Computed values

Compound	Symmetry	Case	Theory	Remark	Result	observed
La7YO12	Pm	at 3 GPa	hybrid DFT (HSE06)	-	photon energy at which the absorption coefficient reaches 10 μm⁻¹ 5.359 eV; optical reflectance for 589 nm light 13.03 %; 589 nm refractive index 2.130; extinction coefficient κ (λ = 589 nm) 0.000; 193 nm refractive index 2.784; extinction coefficient κ (λ = 193 nm) 0.518	-
Na3SF	Pm-3m	-	DFT-PBEsol	-	photon energy at which the absorption coefficient reaches 10 μm⁻¹ 3.405 eV; optical reflectance for 589 nm light 11.96 %; 589 nm refractive index 2.058; extinction coefficient κ (λ = 589 nm) 0.000; 193 nm refractive index 1.881; extinction coefficient κ (λ = 193 nm) 1.673	-
BaSc4O7	Pmmn	-	DFT (r2SCAN)	-	photon energy at which the absorption coefficient reaches 10 μm⁻¹ 5.245 eV; optical reflectance for 589 nm light 10.97 %; 589 nm refractive index 1.990; extinction coefficient κ (λ = 589 nm) 0.000; 193 nm refractive index 2.615; extinction coefficient κ (λ = 193 nm) 0.932	-
MgNb<sub>2</sub>O<sub>5</sub>	Cmcm	-	DFT-PBEsol	-	photon energy at which the absorption coefficient reaches 10 μm⁻¹ 0.596 eV; optical reflectance for 589 nm light 20.47 %; 589 nm refractive index 2.356; extinction coefficient κ (λ = 589 nm) 0.766; 193 nm refractive index 2.097; extinction coefficient κ (λ = 193 nm) 1.056	-
chalcopyrite CuGaSe<sub>2</sub>	-	(110) in-plane biaxial strain of -1.6%	DFT (r2SCAN)	-	photon energy at which the absorption coefficient reaches 10 μm⁻¹ 1.927 eV; optical reflectance for 589 nm light 34.28 %; 589 nm refractive index 3.611; extinction coefficient κ (λ = 589 nm) 0.847; 193 nm refractive index 2.134; extinction coefficient κ (λ = 193 nm) 2.087	unstrained CuGaSe2 (chalcopyrite, I-42d): refractive index 2.72
LaYAl2O6	P4/mmm	2 + 2 superlattice	GW (G₀W₀@HSE06)	doubtful: the result may have an error that comes from the set-up or the analysis	photon energy at which the absorption coefficient reaches 10 μm⁻¹ 6.714 eV; 193 nm refractive index 2.529; extinction coefficient κ (λ = 193 nm) 0.028	-
Mg<sub>3</sub>Nb<sub>2</sub>O<sub>8</sub>	C2/m	-2% strain applied along the [100] axis	DFT-PBEsol	-	photon energy at which the absorption coefficient reaches 10 μm⁻¹ 4.841 eV; optical reflectance for 589 nm light 13.06 %; 589 nm refractive index 2.132; extinction coefficient κ (λ = 589 nm) 0.000; 193 nm refractive index 2.251; extinction coefficient κ (λ = 193 nm) 1.033	-
Ga2Al4Sb5P	P3m1	-	hybrid DFT (HSE06)	-	photon energy at which the absorption coefficient reaches 10 μm⁻¹ 2.616 eV; optical reflectance for 589 nm light 33.41 %; 589 nm refractive index 3.733; extinction coefficient κ (λ = 589 nm) 0.151; 193 nm refractive index 1.003; extinction coefficient κ (λ = 193 nm) 2.626	-